{"formula": "W3NbTa3", "sg": "Amm2", "xc": "PET-MAD-S 1.6 (machine-learned potential)", "unit cell volume (28 atoms) [Å³]": 478.3}
{"formula": "TiMnCu2S2Se2", "sg": "Fmm2", "xc": "PBEsol", "remark": "not the ground state", "volume of the conventional unit cell (Z = 4) [Å³]": 638.9}
{"formula": "Mg2Ca2OF6", "sg": "Pmmn", "xc": "MACE-MPA-0 (machine-learned potential)", "volume of the conventional unit cell (Z = 2) [Å³]": 286.6}
{"formula": "HfSi3O8", "sg": "C2/m", "xc": "MACE-MPA-0 (machine-learned potential)", "volume of the conventional unit cell (24 atoms) [Å³]": 216.7, "volume per atom [Å³]": 9.028}
{"formula": "tungsten(VI) chloride (WCl6)", "sg": "R-3", "xc": "r²SCAN+D4", "cell volume (hexagonal axes, 21 atoms) [Å³]": 545.8, "volume per atom [Å³]": 25.99}
{"formula": "YAg2AsO4", "sg": "P2/m", "xc": "PBEsol", "volume of the unit cell [Å³]": 107.2, "number of atoms in the cell": 8, "volume per atom [Å³]": 13.39}
{"formula": "Pt2S2SeTe", "sg": "Pm", "xc": "optB88-vdW", "cell volume [Å³]": 129.4, "number of atoms in the cell": 6}
{"formula": "ZrGa2I6", "sg": "R-3", "xc": "r²SCAN+D4", "unit cell volume (hexagonal axes, Z = 3) [Å³]": 1042, "volume per atom [Å³]": 38.61}
{"formula": "lonsdaleite (C)", "sg": "P63/mmc", "xc": "PW91", "unit cell volume (4 atoms) [Å³]": 22.86, "volume per atom [Å³]": 5.715}
{"formula": "Ga4In2Te3S3", "sg": "Cm", "xc": "PET-OMat-S+D3(BJ) (machine-learned potential)", "cell volume [Å³]": 636.6, "number of formula units Z": 2}
{"formula": "Ca3WO6", "sg": "R-3", "xc": "PET-MAD-S 1.6 (machine-learned potential)", "unit-cell volume (hexagonal axes) [Å³]": 831.4, "number of atoms in the cell": 60}
{"formula": "As2S3", "sg": "C2/m", "xc": "rev-vdW-DF2", "volume of the conventional unit cell (20 atoms) [Å³]": 423.4}
{"formula": "RbPdPb", "sg": "F-43m", "xc": "r2SCAN", "conventional cell volume [Å³]": 1716, "number of atoms in the cell": 48}
{"formula": "tungsten monocarbide (WC)", "sg": "P6_3/mmc", "xc": "PET-MAD-S 1.6 (machine-learned potential)", "unit cell volume [Å³]": 42.10, "number of formula units Z": 2}
{"formula": "AuPd2Fe", "sg": "R-3m", "xc": "PBEsol", "volume of the unit cell (hexagonal axes) [Å³]": 174.9, "number of atoms in the cell": 12, "volume per atom [Å³]": 14.57}
{"formula": "zinc-blende indium(III) phosphide", "xc": "SevenNet-l3i5+D3(BJ) (machine-learned potential)", "cell volume V [Å³]": 204.7, "number of formula units Z": 4, "volume per atom [Å³]": 25.59}
{"formula": "Hg4CdSe4Te", "sg": "I-4m2", "xc": "LDA", "volume of the unit cell [Å³]": 582.5, "number of formula units Z": 2}
{"formula": "ZrGaF7", "sg": "P2_1/c", "xc": "r2SCAN", "unit cell volume (36 atoms) [Å³]": 440.3}
{"formula": "GaTlSb2O8", "sg": "Imm2", "xc": "r²SCAN+rVV10", "unit cell volume [Å³]": 283.0, "number of atoms in the cell": 24, "volume per atom [Å³]": 11.79}
{"formula": "AgCo2Ta", "sg": "P4/mmm", "xc": "PBE", "unit cell volume (4 atoms) [Å³]": 54.60}
{"formula": "PdH", "sg": "Fm-3m", "xc": "r²SCANh", "conventional cell volume [Å³]": 68.48, "number of atoms in the cell": 8}
{"formula": "GaW3C2", "sg": "P6_3/mmc", "xc": "PBEsol", "cell volume V (12 atoms) [Å³]": 146.8}
{"formula": "zinc metatitanate (ZnTiO3)", "sg": "Cmc2_1", "xc": "r2SCAN", "volume of the unit cell [Å³]": 210.9, "number of formula units Z": 4, "volume per atom [Å³]": 10.54}
{"formula": "CrSrF5", "sg": "C2/c", "xc": "r²SCAN+U", "unit cell volume (28 atoms) [Å³]": 439.0}
{"formula": "ZnMgSSe", "sg": "Pmm2", "xc": "PW91+U", "cell volume [Å³]": 92.28, "number of atoms in the cell": 4}
{"formula": "Mn3Nb2O8", "sg": "C2/c", "xc": "PBE+U", "unit cell volume (52 atoms) [Å³]": 707.2, "volume per atom [Å³]": 13.60}
{"formula": "Nb4VMn5", "sg": "P4/mmm", "xc": "MACE-MPA-0 (machine-learned potential)", "unit-cell volume (10 atoms) [Å³]": 139.8}
{"formula": "titania (TiO2)", "sg": "Fd-3m", "xc": "PBEsol", "volume of the unit cell [Å³]": 580.9, "number of formula units Z": 8}
{"formula": "NaCl-type barium monoselenide", "xc": "r2SCAN", "unit-cell volume (8 atoms) [Å³]": 293.8}
{"formula": "Nb12MoAl3", "sg": "Pmmm", "xc": "r2SCAN", "cell volume V (16 atoms) [Å³]": 279.2, "volume per atom [Å³]": 17.45}
{"formula": "HfYGe2N5", "sg": "P2_1/m", "xc": "r2SCAN", "conventional cell volume (18 atoms) [Å³]": 235.6, "volume per atom [Å³]": 13.09}
{"formula": "Pt2MnMgSr", "sg": "I-4m2", "xc": "BLYP", "remark": "not the ground state", "volume of the unit cell (Z = 2) [Å³]": 221.6, "volume per atom [Å³]": 22.16}